Calculated properties

* O6Ta3Zr (R-3): DFT-LDA (remark: doubtful: it includes the strain energy of another functional's geometry) energy of formation -3.11 eV per atom
* ordered MgSn0.5Si0.5P2 (I-4), at 300 K: r2SCAN meta-GGA frequency below which heat is carried in 100 nm grains (50%) 76 cm-1, frequency below which heat is carried in 100 nm grains (90%) 215 cm-1
* GaLaOS2 (Pbcm), point defect O_S, site 4d at 0.34 0.51 0.25, in the growth that favours it most: r2SCAN with HSE06 band edges formation energy with Fermi level at valence band top (charge -1) 3.88 eV, formation energy with Fermi level at valence band top (charge -2) 6.17 eV
* IrCuAg (P4/nmm): r2SCAN meta-GGA states at the Fermi level per eV per atom of its element (Ir 5d) 0.66, states at the Fermi level per eV per atom of its element (Cu 3d) 0.14, states at the Fermi level per eV per atom of its element (Ag 4d) 0.031
* GeO6PbTe (P312): DD-RSH-CAM calculated band gap 4.50 eV
* BiO2Y2 (I4/mmm): r2SCAN meta-GGA interband ε2 (0.5 eV) 8.2, interband ε2 (0.75 eV) 1.8, interband ε2 (1 eV) 0.70, interband ε2 (1.25 eV) 0.32, interband ε2 (1.5 eV) 0.17, interband ε2 (2 eV) 0.12
* Al3NiRu (I4mm): HSE06 hybrid DFT calculated band gap 0.00 eV
* GeLa8Sn2 (C2/m): r2SCAN meta-GGA density 6.62 g/cm³
* Co2GaZn (P4/mmm): r2SCAN meta-GGA Neel temperature 339 K, mean field temperature 505 K, Curie Weiss temperature -730 K, magnon bandwidth 450 meV, fastest magnon speed 150 km/s, slowest magnon speed 57 km/s
* HfSb5Sc4 (Immm): r2SCAN+rVV10 permittivity at 633 nm (ε1) 9.8, permittivity at 633 nm (ε2) 15
* Br4CsTi (C2/c): r2SCAN+U+rVV10 mean electron mass 20.00 electron masses
* Ag2CdGeTe4 (I-42m): MS0 energy of formation -0.18 eV per atom
* VSi-terminated A15-structured V3Si(001)–Mg(0001) interface: r2SCAN+rVV10 work of separation 2.38 J/m², work of adhesion (at most twice the metal's surface energy) 1.33 J/m², contact angle 0 degrees, spacing 2.27 Å
* Cl2F2In2Zn (C2/m): r2SCAN+rVV10 field gradient Vzz (F) 3.47 ×10²¹ V/m², field gradient's asymmetry (F) 0.45
* ScPd5Zn2 (I4/mmm): r2SCAN meta-GGA (remark: metallic, and in good metals electrons carry most of the heat) bulk over shear modulus 2.67, longitudinal sound speed 4.91 km/s, transverse sound speed 2.45 km/s, mean sound speed 2.75 km/s, Debye temperature 333 K, minimum lattice thermal conductivity 0.90 W/(m K)
* Ba2O8Pd3 (R-3m): HSE06 hybrid DFT calculated band gap 1.90 eV
* Ge4IrLa2Rh (Amm2): r2SCAN meta-GGA bulk modulus 110 GPa
* (110)-oriented BNbNi surface (Cmcm), terminated by Nb over Ni: r2SCAN meta-GGA outer atoms move out from slab middle (Nb) -0.16 Å
* Pd4Sc3Zn (R-3m): r2SCAN meta-GGA mean Bader basin volume (Sc) 10.4 Å³, mean Bader basin volume (Pd) 22.3 Å³, mean Bader basin volume (Zn) 14.3 Å³
* 3C-silicon carbide (F-43m), point defect In_Si: r2SCAN with HSE06 band edges (remark: further charges may be stable) transition level above valence band (0/-1) 0.59 eV, transition level below conduction band (0/-1) 1.64 eV
* Cu5W (Amm2), -3% biaxial strain in the (100) plane: PET-OMat-S (machine-learned potential) energy relative to the unstrained cell 25.86 meV/atom, mean in-plane stress, positive in tension -11.81 GPa
* cerium tetraboride (P4/mbm): PBE+D3 lattice constant a 7.116 Å, lattice constant c 4.042 Å [expt.: a = 7.21, c = 4.09 Å (D1e)]
* CdO6Pb2U (P2_1/c): HSE06 hybrid DFT electronic permittivity 5.16, refractive index 2.27, birefringence 0.082, reflectance below the gap 0.151, electronic polarisability 21.4 Å³ per formula unit
* YCu3(OH)6Cl3 (P-3m1), at 300 K: r2SCAN meta-GGA frequency below which heat is carried in 100 nm grains (50%) 67 cm-1, frequency below which heat is carried in 100 nm grains (90%) 224 cm-1
* MoSe4Sn, atomically thin sheet: HISS work function 5.89 eV
* B3Pd7 (P6_3mc): r2SCAN meta-GGA states at the Fermi level 0.35 per eV per atom
* Ba2O6PoTi (Fm-3m): r2SCAN meta-GGA energy above hull 18 meV/atom, cohesive energy 5.46 eV/atom, density 7.05 g/cm³, formation energy with spin-orbit coupling -2.590 eV/atom
* Bi2S2Te (R3m), point defect Sn_Bi, site 3a at 0 0 0.21, in the growth that favours it most: r2SCAN+rVV10 with HSE06 band edges formation energy with Fermi level at valence band top (charge +1) -0.38 eV, formation energy with Fermi level at valence band top (charge 0) 0.53 eV, formation energy with Fermi level at valence band top (charge -1) 1.17 eV
* Lu2WO6(100) (P2/c)/BiGaO3(001) (Pcca) interface: r2SCAN+rVV10 with HSE06 band edges valence offset (film less substrate) -1.16 eV, conduction offset (film less substrate) 0.64 eV
* Br4Cs2F2W (C2/m): r2SCAN+U+rVV10 mean spins with what they induce (W) 2 μB
* AgAu14Bi (P4/mmm): r2SCAN meta-GGA reflectance (450 nm) 51 %, reflectance (550 nm) 63 %, reflectance (633 nm) 77 %, reflectance (650 nm) 78 %
* Au4In3Sn (Pmm2): r2SCAN meta-GGA interband ε2 (0.5 eV) 120, interband ε2 (0.75 eV) 65, interband ε2 (1 eV) 51, interband ε2 (1.25 eV) 51, interband ε2 (1.5 eV) 38, interband ε2 (2 eV) 22